{"formula": "ZrTiCo2", "sg": "No. 225", "xc": "N12", "unit cell volume [Å³]": 227.2, "number of formula units Z": 4, "volume per atom [Å³]": 14.20}
{"formula": "La3Pt8Ge", "sg": "No. 160", "xc": "DFT (r2SCAN)", "unit cell volume (hexagonal axes) [Å³]": 717.5, "number of formula units Z": 3}